According to PW91, ZrTiGe2 [Pmn21, #31] has a cell volume V of 142.8 Å³ and a number of formula units Z of 2.
According to PBEsol, MgGePb2N4 [Fmm2, #42] has a cell volume V (Z = 4) of 494.7 Å³.
According to r2SCAN, Ca2TiO4 [Pbca, #61] has a cell volume V of 346.9 Å³ and a number of atoms in the cell of 28.
At the PBEsol level, SnGe7 [Amm2, #38] shows a cell volume V of 390.0 Å³, a number of formula units Z of 2 and a volume per atom of 24.37 Å³.